Compound	Symmetry	Case	Functional	Remark	Result
Tl3AsO4	P6_3	electrons as charge carriers	r2SCAN + SOC	-	(S²σ/τ)_max at T = 300 K 21 ×10¹⁰ W/(m K² s); (S²σ/τ)_max at T = 600 K 42 ×10¹⁰ W/(m K² s); (S²σ/τ)_max at T = 900 K 58 ×10¹⁰ W/(m K² s)
Hf3FeZn2	Cmmm	-	r2SCAN meta-GGA	-	Curie transition temperature 454 K; T_MFA 660 K; θ_CW 660 K
Mo2S3	P2_1/m	ε_biax = +0.75% in the (001) plane	r2SCAN meta-GGA	-	longest Mo bond length in the first coordination shell 2.848 Å; perpendicular strain ε_⊥ along the (001) normal -0.603 %
Mg2GeSe4	I-42m	-	r2SCAN+rVV10	-	VB1–VB2 splitting 0.45 eV
Ta3NbRu2	Amm2	-	r2SCAN meta-GGA	doubtful: the average over energy may be far from the value at the Fermi level itself, and can even change the other way	DOS near E_F (about ±0.4 eV) 0.790 states/eV per atom
La5YCo3	C2/m	-	r2SCAN meta-GGA	-	calculated band gap E_g 0.00 eV
tetragonal HfO2(100)/ErNiSb(110) junction	-	-	r2SCAN+rVV10	-	work of separation (WoS) 2.02 J/m2; minimum interfacial distance 2.06 Å; interfacial dipole -1.47 eV
MgZrRhZn	F-43m	-	r2SCAN meta-GGA	metallic, and in good metals electrons carry most of the heat	electronic thermal conductivity LσT at 300 K (Wiedemann–Franz) 21 W m⁻¹ K⁻¹; Pugh's ductility index (B/G) 2.76; speed of longitudinal sound waves 5.11 km/s; shear sound velocity 2.53 km/s; Debye velocity 2.84 km/s; θ_Debye 330 K; κ_ph,min 0.86 W m⁻¹ K⁻¹
Co5Pt	Cmmm	-	HSE06 hybrid DFT	-	DOS near E_F (about ±0.2 eV) 0.277 states/eV per atom; spin polarization near E_F -33.66 %; largest atomic spin magnetic moment 2.197 μB
NiGe	C2/m	Ni 2p core level, reference: NiAl, in space group 221	r2SCAN meta-GGA	-	core-electron binding energy (CEBE) measured from the Fermi level 852.87 eV; core-level shift 0.07 eV; initial-state term of the binding energy shift ΔE_B 0.14 eV; final-state relaxation component of ΔBE -0.07 eV
Ca2Ga2O2Se3	P-3m1	-	r2SCAN+rVV10	-	incompressibility 42 GPa
GeSiS4	I-4	S_Ge center	HSE06 hybrid DFT	-	ε(-2/-1) − E_v 2.58 eV; E_c − ε(-2/-1) 1.00 eV
double perovskite La2MgSnO6	-	300 K	r2SCAN meta-GGA	-	50% quantile of the κ_L-weighted phonon frequency distribution 50 cm^-1; 90% quantile of the κ_L-weighted phonon frequency distribution 135 cm^-1
NaBaMoN3	C2/c	-	r2SCAN meta-GGA	-	closest Mo–N contact distance 1.82 Å; closest Na–N contact distance 2.38 Å; closest Ba–N contact distance 2.86 Å
TiNiSi-type MnCoSi	-	-	r2SCAN meta-GGA	-	incompressibility 168 GPa
C12H12ClCuN5O6	P-1	-	r2SCAN+rVV10	-	Cu 3d orbital occupancy per atom 9.3; Cu 3d-band center vs. VBM (occupied states) -1.97 eV; C 2p orbital occupancy per atom 2.7; C 2p-band center vs. VBM (occupied states) -5.22 eV; O 2p orbital occupancy per atom 4.8; O 2p-band center vs. VBM (occupied states) -3.75 eV
LiGaCl4	I-4	-	r2SCAN+rVV10	-	ab-plane hole mass 9.3 m_0; hole effective mass along the c axis 6.9 m_0
Nb2MnSi2	C2/m	-	r2SCAN meta-GGA	-	elastic constant C44 137 GPa; elastic constant C55 113 GPa; elastic constant C66 127 GPa; elastic constant C15 -0.4 GPa; elastic constant C25 -7.7 GPa; elastic constant C35 9.9 GPa
Sc3Sn4N2	P-3m1	without spin polarization	r2SCAN+rVV10	-	enthalpy of formation -1.09 eV/atom
TiFe4Pd	F-43m	-	r2SCAN meta-GGA	-	enthalpy of formation -0.13 eV/atom
MgAu(111)/YSF(0001) junction	-	-	r2SCAN+rVV10	this method failed a lab check: work of separation	work of separation (WoS) 0.879 J/m2
V2NiPt3	Cmmm	-	r2SCAN meta-GGA	-	intraband plasma frequency 2.90 eV; r.m.s. Fermi speed 2.23 ×10⁵ m/s; resistivity–mean free path product (ρλ) 14.9 ×10⁻¹⁶ Ω m²; ω_p,min 2.66 eV; maximum Drude plasma frequency 3.21 eV; best-axis ρλ 12.8 ×10⁻¹⁶ Ω m²
BaPd5Ga3	Cmcm	-	r2SCAN meta-GGA	-	mean net atomic charge of Ba from Bader analysis 1.32 e; mean net atomic charge of Pd from Bader analysis -0.51 e; mean net atomic charge of Ga from Bader analysis 0.41 e
PtAg2Au2	Cm	-	PET-OMAD-S (machine-learned potential)	-	isotropic shear modulus μ (Hill approximation) 37.87 GPa; polycrystalline Young's modulus (Hill) 105.2 GPa; Poisson's ratio from the Hill-averaged bulk and shear moduli 0.389; speed of sound (longitudinal, polycrystalline) 3.563 km/s; transverse wave speed c_T in a polycrystalline solid 1.521 km/s; Debye temperature from elastic constants 201.7 K
RaFeRuO6	P312	-	r2SCAN+U	-	size of the spin moment per iron atom with spin-orbit interaction included 2.57 μB; size of the spin moment per ruthenium atom with spin-orbit interaction included 1.46 μB
LaLuNi2Sn	Cmmm	-	HSE06 hybrid DFT	-	DOS near E_F (about ±0.4 eV) 0.411 states/eV per atom
BaLa5Sn3	P6_3/mcm	-	r2SCAN meta-GGA	-	ρ × λ (worst axis) 57.7 ×10⁻¹⁶ Ω m²; degree of transport spin polarisation 2 %
Zn3BeSe4	I-42m	-	an optimally tuned hybrid (PBE-based)	-	tuned short-range Hartree–Fock exchange fraction 34.9 %; spread of the Wannier function used for tuning 2.81 Å²
beta-Si3N4	P63/m	P on Si's site next to interstitial O	r2SCAN meta-GGA	the host may rearrange around O_i(-2)	E_bind for (P_Si-O_i)′ formed from P_Si^{•} + O_i′′ (energy released on pairing) 1.90 eV
La3Mg5	Im-3m	-	r2SCAN meta-GGA	-	EFG tensor eigenvalue V_zz for La 1.98 ×10²¹ V/m²; electric field gradient asymmetry η at the lanthanum nucleus 0.00; unsigned quadrupole coupling constant (QCC) of La 9.89 MHz; La NQR frequency ν_NQR (highest line) 2.12 MHz
Ag6SnBi	P-6m2	-	r2SCAN meta-GGA	-	intraband plasma frequency 5.40 eV; r.m.s. Fermi speed 8.33 ×10⁵ m/s; resistivity–mean free path product (ρλ) 15.2 ×10⁻¹⁶ Ω m²; ω_p,min 5.36 eV; maximum Drude plasma frequency 5.48 eV; best-axis ρλ 14.4 ×10⁻¹⁶ Ω m²
(11-20)-oriented La3Mn2Sb3O14 surface	R-3m	-	r2SCAN+U	may be polar	specific surface energy 1.17 J/m2